First-principles data

With r2SCAN+rVV10, we obtain for Ba<sub>2</sub>CaAl<sub>2</sub>As<sub>4</sub> (C2/m, No. 12) (for T = 600 K) a median speed (heat carriers along the best direction) of 1.5 km/s and a median lifetime (heat carriers along the best direction) of 4.0 ps.